{"formula": "CrB-type SrSi", "xc": "GGA-PBEsol", "phonon-limited (1/ρ)(dρ/dT) at T = 300 K [% per K]": 0.38}
{"formula": "tetragonal Th2Zn intermetallic", "sg": "I4/mcm, #140", "xc": "GGA-PBEsol", "phonon-limited (1/ρ)(dρ/dT) at T = 300 K [% per K]": 0.34}
{"formula": "LaRh2Ge2", "sg": "I4/mmm", "xc": "GGA-PBEsol", "phonon-limited (1/ρ)(dρ/dT) at T = 300 K [% per K]": 0.36}
{"formula": "orthorhombic lutetium aluminum silicide (Lu2AlSi2)", "sg": "Immm, #71", "xc": "GGA-PBEsol", "phonon-limited (1/ρ)(dρ/dT) at T = 300 K [% per K]": 0.39}
{"formula": "tetragonal CaPdBN", "sg": "P4/nmm, #129", "xc": "GGA-PBEsol", "phonon-limited (1/ρ)(dρ/dT) at T = 300 K [% per K]": 0.45}
{"formula": "rocksalt TiC", "sg": "Fm-3m, #225", "xc": "GGA-PBEsol", "phonon-limited (1/ρ)(dρ/dT) at T = 300 K [% per K]": 0.57}